Calculated properties

| Formula | Symmetry | System | Theory | Remark | Result |
|---|---|---|---|---|---|
| Hg3S2Te | P63mc | - | DFT (PBEsol) | - | stiffness matrix element C44 11.27 GPa; isotropic Poisson ratio (VRH) 0.378; polycrystalline P-wave velocity 2.984 km s⁻¹; aggregate shear-wave velocity VS 1.324 km s⁻¹; Debye temperature from elastic constants 146.0 K |
| AlTlPAs | P-4m2 | - | PET-OMAD-S (machine-learned potential) | - | stiffness matrix element C44 36.96 GPa; isotropic Poisson ratio (VRH) 0.308; polycrystalline P-wave velocity 4.183 km s⁻¹; aggregate shear-wave velocity VS 2.202 km s⁻¹; Debye temperature from elastic constants 251.4 K |
| CoInS2 | R-3m | at the lattice parameters of AuCoS2 | MACE-MPA-0 (machine-learned potential) | doubtful: a control may not isolate what it is meant to, or may not be quite as described | stiffness matrix element C44 -5.20 GPa |
| Pb2Nb3Ti3 | R32 | - | PET-OMat-S (machine-learned potential) | - | stiffness matrix element C44 35.60 GPa; isotropic Poisson ratio (VRH) 0.407; polycrystalline P-wave velocity 4.055 km s⁻¹; aggregate shear-wave velocity VS 1.607 km s⁻¹; Debye temperature from elastic constants 202.8 K |
| AlAgSiS4 | I-4 | - | PET-MAD-S 1.6+D3(BJ) (machine-learned potential) | - | stiffness matrix element C44 32.30 GPa; isotropic Poisson ratio (VRH) 0.283; polycrystalline P-wave velocity 4.726 km s⁻¹; aggregate shear-wave velocity VS 2.601 km s⁻¹; Debye temperature from elastic constants 313.1 K |
| SbInSe3 | R3c | - | vdW-DF | - | stiffness matrix element C44 1.21 GPa |
| Al4CuRh2 | P4/mmm | - | DFT (PBEsol) | - | stiffness matrix element C44 74.63 GPa; isotropic Poisson ratio (VRH) 0.342; polycrystalline P-wave velocity 6.041 km s⁻¹; aggregate shear-wave velocity VS 2.959 km s⁻¹; Debye temperature from elastic constants 405.7 K |
| InCoMn | I4mm | - | PET-OMat-S (machine-learned potential) | - | stiffness matrix element C44 77.52 GPa; isotropic Poisson ratio (VRH) 0.298; polycrystalline P-wave velocity 4.595 km s⁻¹; aggregate shear-wave velocity VS 2.466 km s⁻¹; Debye temperature from elastic constants 332.1 K |
| ZnHgSe2 | I-42d | - | DFT (PBEsol) | - | stiffness matrix element C44 28.89 GPa; highest phonon frequency at q = 0 for the cell used in the calculation 218.3 cm⁻¹; isotropic Poisson ratio (VRH) 0.341; polycrystalline P-wave velocity 3.499 km s⁻¹; aggregate shear-wave velocity VS 1.718 km s⁻¹; Debye temperature from elastic constants 195.6 K |
| PtCoSi | F-43m | - | r2SCAN meta-GGA | - | stiffness matrix element C44 63.84 GPa; isotropic Poisson ratio (VRH) 0.333; polycrystalline P-wave velocity 5.379 km s⁻¹; aggregate shear-wave velocity VS 2.690 km s⁻¹; Debye temperature from elastic constants 376.3 K |
| CuLiC2 | P4/mmm | - | HSE06 hybrid DFT | - | stiffness matrix element C44 3.05 GPa; isotropic Poisson ratio (VRH) 0.294 |
| CaCu2GaGe | I4mm | - | PET-OMat-S (machine-learned potential) | - | stiffness matrix element C44 19.96 GPa; isotropic Poisson ratio (VRH) 0.348; polycrystalline P-wave velocity 4.278 km s⁻¹; aggregate shear-wave velocity VS 2.064 km s⁻¹; Debye temperature from elastic constants 263.9 K |
| Zn4MgO5 | R3m | - | PET-OMAD-S+D3(BJ) (machine-learned potential) | - | stiffness matrix element C44 32.42 GPa; isotropic Poisson ratio (VRH) 0.378; polycrystalline P-wave velocity 6.093 km s⁻¹; aggregate shear-wave velocity VS 2.703 km s⁻¹; Debye temperature from elastic constants 401.1 K |
| In3Au3Pt3Cu | P3m1 | - | PET-OMat-S (machine-learned potential) | - | stiffness matrix element C44 18.52 GPa; isotropic Poisson ratio (VRH) 0.413; polycrystalline P-wave velocity 3.239 km s⁻¹; aggregate shear-wave velocity VS 1.247 km s⁻¹; Debye temperature from elastic constants 156.7 K |
| Fe2RuZn3 | P4/mmm | - | DFT (PBEsol) | - | stiffness matrix element C44 106.1 GPa; maximum local spin moment 2.375 μ_B |
| Ca4ZnTe5 | R-3m | - | PET-MAD-S 1.6 (machine-learned potential) | - | stiffness matrix element C44 19.93 GPa; isotropic Poisson ratio (VRH) 0.417; polycrystalline P-wave velocity 3.346 km s⁻¹; aggregate shear-wave velocity VS 1.261 km s⁻¹; Debye temperature from elastic constants 136.1 K |
| MoNi3Zn2 | P4/mmm | - | PET-OMat-S (machine-learned potential) | - | stiffness matrix element C44 113.3 GPa; isotropic Poisson ratio (VRH) 0.310; polycrystalline P-wave velocity 5.470 km s⁻¹; aggregate shear-wave velocity VS 2.868 km s⁻¹; Debye temperature from elastic constants 412.7 K |
| InAlPBi | P3m1 | - | SevenNet-l3i5 (machine-learned potential) | - | stiffness matrix element C44 16.84 GPa; isotropic Poisson ratio (VRH) 0.314; polycrystalline P-wave velocity 3.607 km s⁻¹; aggregate shear-wave velocity VS 1.880 km s⁻¹; Debye temperature from elastic constants 201.2 K |
| RuDySi3 | I4mm | - | MACE-MPA-0 (machine-learned potential) | - | stiffness matrix element C44 50.97 GPa; isotropic Poisson ratio (VRH) 0.335; polycrystalline P-wave velocity 5.039 km s⁻¹; aggregate shear-wave velocity VS 2.511 km s⁻¹; Debye temperature from elastic constants 324.1 K |
| CoTa3 | P4/mmm | - | PET-OMat-S (machine-learned potential) | - | stiffness matrix element C44 52.43 GPa; isotropic Poisson ratio (VRH) 0.396; polycrystalline P-wave velocity 4.097 km s⁻¹; aggregate shear-wave velocity VS 1.702 km s⁻¹; Debye temperature from elastic constants 226.1 K |
| SnPb3MgS5 | R3m | - | DFT (PBEsol) | - | stiffness matrix element C44 47.38 GPa; isotropic Poisson ratio (VRH) 0.283; polycrystalline P-wave velocity 4.028 km s⁻¹; aggregate shear-wave velocity VS 2.214 km s⁻¹; Debye temperature from elastic constants 255.9 K |
| InGaSSe | R3m | - | MACE-MPA-0 (machine-learned potential) | doubtful: it relaxed to a cell whose proportions differ from the given one's by over 8% | stiffness matrix element C44 8.10 GPa; isotropic Poisson ratio (VRH) 0.317; polycrystalline P-wave velocity 2.917 km s⁻¹; aggregate shear-wave velocity VS 1.511 km s⁻¹; Debye temperature from elastic constants 175.4 K |
| In2GaPSb2 | I-4m2 | - | MACE-MPA-0 (machine-learned potential) | - | stiffness matrix element C44 31.58 GPa; isotropic Poisson ratio (VRH) 0.306; Vickers hardness HV from an empirical formula 3.348 GPa; polycrystalline P-wave velocity 3.909 km s⁻¹; aggregate shear-wave velocity VS 2.068 km s⁻¹; Debye temperature from elastic constants 219.9 K |
| Ni3Cu2Ge2 | R-3m | - | MACE-MPA-0 (machine-learned potential) | - | stiffness matrix element C44 34.30 GPa; isotropic Poisson ratio (VRH) 0.365; polycrystalline P-wave velocity 4.800 km s⁻¹; aggregate shear-wave velocity VS 2.212 km s⁻¹; Debye temperature from elastic constants 318.8 K |